First-principles data

formula	symmetry	functional	ρλ along the worst axis [×10⁻¹⁶ Ω m²]
Fe2NbGa	P4/mmm	r2SCAN meta-GGA	31.7
ZrTaS4	C2/m	r2SCAN+rVV10	207